formula; space group; case; functional; result
Sr3Mn2O6; I4/mmm; -; r2SCAN+U; max. atomic-sphere spin moment ms 3.11 μB
alpha-HIO3; -; conduction electrons; r2SCAN with spin–orbit coupling; "Seebeck coefficient S at T = 300 K and doping concentration 1e+18 cm⁻³ -551 μV K⁻¹; Seebeck coefficient S at T = 300 K and doping concentration 1e+19 cm⁻³ -354 μV K⁻¹; Seebeck coefficient S at T = 300 K and doping concentration 1e+20 cm⁻³ -168 μV K⁻¹; Seebeck coefficient S at T = 300 K and doping concentration 1e+21 cm⁻³ -47 μV K⁻¹"